{"formula": "Ca2FeHfO6", "sg": "Fm-3m, No. 225", "xc": "rMS-RPBEl", "unit cell volume [Å³]": 475.4, "number of atoms in the cell": 40}
{"formula": "AlF7Mn", "sg": "P2_1/c, No. 14", "xc": "r2SCAN+U", "unit cell volume [Å³]": 411.8, "number of formula units Z": 4}